DFT results

Na2PtBr6 (space group R-3)
functional: r2SCAN+D3(BJ)
cell volume (hexagonal axes): 744.3 Å³
number of atoms in the cell: 27

NiAl4 (space group #12)
functional: PET-OMat-S (machine-learned potential)
cell volume (Z = 2): 156.4 Å³
volume per atom: 15.64 Å³

SnPt4Ti4Si3 (space group #121)
functional: r2SCAN
cell volume: 421.1 Å³
number of atoms in the cell: 24

cubic SrTiO3 (space group Pm-3m)
functional: PET-OMAD-S+D3(BJ) (machine-learned potential)
cell volume (5 atoms): 57.65 Å³